compound & space group & theory & remark & result \\
\hline
MoRh2Al & P4/mmm & r²SCAN & - & lattice constant a 2.823 Å; lattice constant c 6.949 Å \\
Ho2Sn2O7 & Fd-3m & r²SCAN & 4f levels left out & energy above hull 0.0 meV/atom; density 8.13 g/cm³; formation energy with spin-orbit coupling -2.862 eV/atom \\